Formula & Symmetry & Functional & Calculated excess of the optical onset over the energy gap [eV] & Direct absorption onset at α = 10 μm⁻¹ [eV] & Absorption coefficient at 589 nm from direct transitions [per μm] & Theoretical maximum power conversion efficiency of a 0.5 μm thick solar cell from direct absorption [%] \\
\hline
Ag$_{2}$CdGeS$_{4}$ & Pna2$_{1}$, No. 33 & r2SCAN shifted to the HSE06 gap & 0.05 & 3.16 & 1.7 & 20.9 \\